rVV10 run on SiSSe (C2/m), at 3 GPa finished: lowest optical phonon at the zone centre (negative if imaginary) = 91.02 cm⁻¹
HISS run on SiS2 (P3221), under an applied pressure of 1.5 GPa finished: lowest optical phonon at the zone centre (negative if imaginary) = 69.75 cm⁻¹
HSE06 run on Ga4PAsSb2 (Pmm2), under uniaxial strain of -1.5% in the [010] direction finished: lowest optical phonon at the zone centre (negative if imaginary) = 58.76 cm⁻¹
r2SCAN run on In3GaN2As2 (Cm), -0.5% biaxial strain in the (010) plane finished: lowest optical phonon at the zone centre (negative if imaginary) = 48.10 cm⁻¹
PET-MAD-S 1.6 (machine-learned potential) run on V2SiMoC4 (P3m1), biaxial ε∥ = -1.5%, (0001) plane finished: lowest optical phonon at the zone centre (negative if imaginary) = 82.28 cm⁻¹
SOGGA run on PbVO2H (P4/mmm), constrained to the BaVO2H lattice finished: lowest optical phonon at the zone centre (negative if imaginary) = -44.20 cm⁻¹
rVV10 run on GeSe (R-3m) finished: lowest optical phonon at the zone centre (negative if imaginary) = 53.51 cm⁻¹
PBEsol run on Cd6HgSe3Te4 (R3m) finished: lowest optical phonon at the zone centre (negative if imaginary) = 15.14 cm⁻¹
MACE-MPA-0 (machine-learned potential) run on Cu8Al (I4/mmm) finished: lowest optical phonon at the zone centre (negative if imaginary) = 130.4 cm⁻¹
PBEsol run on Mn3Pt (Pm-3m), +3% biaxial strain in the (110) plane (remark: doubtful) finished: lowest optical phonon at the zone centre (negative if imaginary) = 131.8 cm⁻¹
r2SCAN run on CsTl2I3 (P-3m1), constrained to the CsK2I3 lattice finished: lowest optical phonon at the zone centre (negative if imaginary) = 26.45 cm⁻¹
HSE06 run on BeHgGe2P4 (I-4) finished: lowest optical phonon at the zone centre (negative if imaginary) = 79.02 cm⁻¹
r2SCAN run on MgZnSe2 (R-3m) finished: lowest optical phonon at the zone centre (negative if imaginary) = 62.06 cm⁻¹
rVV10 run on SO3 (P21/c), [001], [010] shear strain component = +3% finished: lowest optical phonon at the zone centre (negative if imaginary) = 46.06 cm⁻¹
rVV10 run on MoVTe4 (P-6m2) finished: lowest optical phonon at the zone centre (negative if imaginary) = 22.13 cm⁻¹
SevenNet-l3i5 (machine-learned potential) run on ZrPbO4 (Cmmm) finished: lowest optical phonon at the zone centre (negative if imaginary) = 100.3 cm⁻¹
PET-OMat-S (machine-learned potential) run on Mg3InN3 (P63/mmc) finished: lowest optical phonon at the zone centre (negative if imaginary) = 40.05 cm⁻¹
PBEsol run on FePd4Pt4 (C2/m) finished: lowest optical phonon at the zone centre (negative if imaginary) = 77.25 cm⁻¹
MACE-MPA-0 (machine-learned potential) run on Zr4CoPd (P4/mmm), constrained to the Ti4CoPd lattice finished: lowest optical phonon at the zone centre (negative if imaginary) = 101.9 cm⁻¹
r2SCAN run on Y2Ir2In (Immm) finished: lowest optical phonon at the zone centre (negative if imaginary) = 81.41 cm⁻¹
PBEsol run on ScHfTaO6 (P42nm), under uniaxial strain of +4.5% in the [100] direction finished: lowest optical phonon at the zone centre (negative if imaginary) = 58.70 cm⁻¹, mean electronic relative permittivity = 5.139, long-wavelength refractive index (mean over directions) = 2.267
rVV10 run on InAlO3 (Cmc21) finished: lowest optical phonon at the zone centre (negative if imaginary) = 74.96 cm⁻¹
PBEsol run on MgZnS2 (Pna21), +0.5% biaxial strain in the (001) plane finished: lowest optical phonon at the zone centre (negative if imaginary) = 71.22 cm⁻¹, mean electronic relative permittivity = 4.983, long-wavelength refractive index (mean over directions) = 2.232
rVV10 run on Pd2Se2IBr3 (Pm) finished: lowest optical phonon at the zone centre (negative if imaginary) = -54.49 cm⁻¹